Calculated properties

At the DFT (r2SCAN) level, Rh4IrZn (space group Pmmm) shows a B0 of 263 GPa.